{"formula": "rhombohedral YNiO₃ (yttrium nickelate)", "sg": "R-3, rhombohedral", "xc": "r2SCAN+U", "cell volume V (hexagonal axes, 30 atoms) [Å³]": 315.3}
{"formula": "trigonal HgGeTe", "sg": "P3m1, trigonal", "xc": "r2SCAN+rVV10", "cell volume V [Å³]": 81.06, "number of formula units Z": 1}
{"formula": "monoclinic PaSnI₆", "sg": "C2/m, monoclinic", "xc": "r2SCAN+rVV10", "cell volume V (Z = 2) [Å³]": 702.6}
{"formula": "orthorhombic Yb₂NiPb", "sg": "Amm2, orthorhombic", "xc": "GGA-PBE", "cell volume V [Å³]": 205.2, "number of atoms in the cell": 8}